Task: estimate the mBEEF result for a sheet of PbGe2Br6 in C2/m (3 layers).
Answer: CBM depth below vacuum 4.2 eV